Computed values

Formula; Symmetry; Theory; Result
orthorhombic La1 O6 Ta1 Ti1; Pna2_1; r²SCAN; "quadrupole coupling size (Ti) 12.4 MHz; highest NQR line (Ti) 2.48 MHz; field gradient Vzz (Ta) -9.92 ×10²¹ V/m²; field gradient's asymmetry (Ta) 0.62; quadrupole coupling size (Ta) 760 MHz; highest NQR line (Ta) 156 MHz"
monoclinic C5H12N2S; C2/c; r2SCAN+rVV10; "quadrupole coupling size (S) 33.8 MHz; highest NQR line (S) 18.7 MHz"
monoclinic Bi1 Cl5 Cs1 Cu1; C2/c; r2SCAN+rVV10; "quadrupole coupling size (Bi) 177 MHz; highest NQR line (Bi) 29.4 MHz; field gradient Vzz (Cu) -0.60 ×10²¹ V/m²; field gradient's asymmetry (Cu) 0.04; quadrupole coupling size (Cu) 3.20 MHz; highest NQR line (Cu) 1.60 MHz"
V2Ni9Sb; P4/mmm; r²SCAN; "quadrupole coupling size (Sb) 56.1 MHz; highest NQR line (Sb) 16.8 MHz"
tetragonal Bi1 Mn2 Y5; I4/mcm; r²SCAN; "quadrupole coupling size (Bi) 8.79 MHz; highest NQR line (Bi) 1.46 MHz"
tetragonal Mg1 P2 Rh5 Sc1; P4/mmm; r²SCAN; "quadrupole coupling size (Mg) 0.914 MHz; highest NQR line (Mg) 0.274 MHz; field gradient Vzz (P) 3.45 ×10²¹ V/m²; field gradient's asymmetry (P) 0.00"
rhombohedral Ga1 O4 Sc1 Zn1; R3m; r²SCAN; "quadrupole coupling size (Sc) 23.2 MHz; highest NQR line (Sc) 4.97 MHz; field gradient Vzz (Ga) -3.76 ×10²¹ V/m²; field gradient's asymmetry (Ga) 0.00; quadrupole coupling size (Ga) 15.6 MHz; highest NQR line (Ga) 7.78 MHz"
orthorhombic Al1 Ge1 V1; Fdd2; r²SCAN; "quadrupole coupling size (Al) 8.03 MHz; highest NQR line (Al) 2.40 MHz; field gradient Vzz (Ge) -7.71 ×10²¹ V/m²; field gradient's asymmetry (Ge) 0.03; quadrupole coupling size (Ge) 36.5 MHz; highest NQR line (Ge) 6.09 MHz"